Calculated properties

With r²SCAN+rVV10, we obtain for a film of SiO2(001) [P41212] on cubic ZrN(100) (remark: an idealized interface; this method failed its lab check) a frozen-ion inverse interfacial capacitance of 3.0 m²/F and a frozen-ion interfacial contribution to the equivalent oxide thickness of 1.0 Å.

Calculations on R3c LiNbO3(11-20) on Fm-3m Ni(100) with r²SCAN+rVV10 (remark: an idealized interface; this method failed its lab check) yield a frozen-ion inverse interfacial capacitance of -1.6 m²/F and a frozen-ion interfacial contribution to the equivalent oxide thickness of -0.6 Å.

Calculations on a film of tetragonal MgF2(100) on cubic TiC(100) with r²SCAN+rVV10 (remark: an idealized interface; this method failed its lab check) yield a frozen-ion inverse interfacial capacitance of 4.1 m²/F and a frozen-ion interfacial contribution to the equivalent oxide thickness of 1.4 Å.